Calculated properties

With r2SCAN+rVV10, we obtain for LiSn2IBr4 in C2/m, monoclinic a field gradient Vzz (Li) of -0.035 ×10²¹ V/m², a field gradient's asymmetry (Li) of 0.80, a quadrupole coupling size (Li) of 0.034 MHz, a highest NQR line (Li) of 0.019 MHz, a field gradient Vzz (Sn) of 6.37 ×10²¹ V/m² and a field gradient's asymmetry (Sn) of 0.44.
Calculations on C8H9NOS in P-1, triclinic with r2SCAN+rVV10 yield an elastic constant (C44) of 10.3 GPa, an elastic constant (C55) of 7.9 GPa, an elastic constant (C66) of 7.7 GPa, an elastic constant (C14) of -2.0 GPa, an elastic constant (C15) of 0.0 GPa and an elastic constant (C16) of 2.4 GPa.